Simulation summary

| Compound | Space group | Functional | Result |
|---|---|---|---|
| C10H7FN2O2 | P21 | r2SCAN+rVV10 | energy above hull 236 meV/atom; cohesive energy 5.29 eV/atom; density 1.61 g/cm³ |
| RbPb2PuBr8 | P2/m | r2SCAN+rVV10 | energy above hull 76 meV/atom; cohesive energy 3.33 eV/atom; density 5.12 g/cm³; formation energy with spin-orbit coupling -1.394 eV/atom |